Simulation summary

At the r2SCAN with HSE06 band edges level, a F-site vacancy (V_{F}) in cubic KSbF₆ (remark: By its imaginary polar vibration the perfect crystal would distort at 0 K, and these numbers are for the undistorted form) shows a transition level ε(1+/0) measured from the VBM of 4.57 eV, a transition level ε(1+/0) measured down from the CBM of 3.21 eV, a transition level ε(0/1−) measured from the VBM of 5.60 eV and a transition level ε(0/1−) measured down from the CBM of 2.19 eV.